Calculated properties

[r2SCAN meta-GGA] orthorhombic Sc4PS2 [Cmcm, No. 63]: ε2 at 3 eV excluding the intraband (Drude) term = 6.2, ε2 at 5 eV excluding the intraband (Drude) term = 6.1
[r2SCAN meta-GGA] monoclinic Al2AgLa2 [C2/m, No. 12]: ε2 at 0.5 eV excluding the intraband (Drude) term = 68, ε2 at 0.75 eV excluding the intraband (Drude) term = 46, ε2 at 1 eV excluding the intraband (Drude) term = 35, ε2 at 1.25 eV excluding the intraband (Drude) term = 28, ε2 at 1.5 eV excluding the intraband (Drude) term = 23, ε2 at 2 eV excluding the intraband (Drude) term = 20